r2SCAN+rVV10 predicts that Cu2HgSnTe2Se2 in C2, no. 5 (at T = 300 K) has a κ_lat (a axis) of 1.6 W/(m K), a lattice thermal conductivity along the b axis of 2.1 W/(m K) and a κph ∥ c of 2.0 W/(m K).

DFT (r2SCAN) predicts that migration of the Mo interstitial in hexagonal lanthana in P-3m1, no. 164 (net charge +6) has a migration barrier in the (0 0 1) plane of 1.58 eV and an activation barrier for 3D migration (upper bound) of 2.69 eV.

r2SCAN+rVV10 gives ordered Cs0.25Rb0.75I in Cmmm, no. 65 an electron band mass of 0.35 m₀.

r2SCAN+rVV10 gives P21/c BaO2H2(001) on Pnma YF3(101) a work of separation of 0.81 J/m^2, a smallest cross-interface atomic separation of 1.91 Å and an interface dipole Δ of -0.63 eV.